## Pb3Ti3O12B2 (P31m, #157)
r²SCAN results
volume: 13 Å³/atom